Computed values

* Mo$_{2}$CSi in P$\bar{6}$m2: PBE conventional cell volume (Z = 1) 50.32 Å³, volume per atom 12.58 Å³